DFT results

| Formula | Symmetry | Functional | Result |
|---|---|---|---|
| Hf2Co2Ga intermetallic | No. 127 | r2SCAN meta-GGA | volume of the conventional unit cell (10 atoms) 158.3 Å³ |
| barium oxide BaO2 | No. 58 | r2SCAN meta-GGA | volume of the conventional unit cell (6 atoms) 108.4 Å³; volume per atom 18.07 Å³ |
| W2TiMoSe8 | Pmm2 | r²SCAN+D3(BJ) | volume of the conventional unit cell 249.5 Å³; number of atoms in the cell 12 |
| LiRhIn2 | Fm-3m | r2SCAN meta-GGA | volume of the conventional unit cell 269.9 Å³; number of atoms in the cell 16; volume per atom 16.87 Å³ |
| hafnium telluride HfTe2 | No. 205 | r²SCAN+D3(BJ) | volume of the conventional unit cell (12 atoms) 351.6 Å³; volume per atom 29.30 Å³ |
| ilmenite CdSnO3 | R-3 | AM05 | volume of the conventional unit cell (hexagonal axes) 398.8 Å³; number of atoms in the cell 30 |
| ZrMo2O6 | P21/c | r2SCAN meta-GGA | volume of the conventional unit cell 810.7 Å³; number of atoms in the cell 72 |
| TiB2O5 | No. 38 | r²SCAN+rVV10 | volume of the conventional unit cell 166.4 Å³; number of atoms in the cell 16 |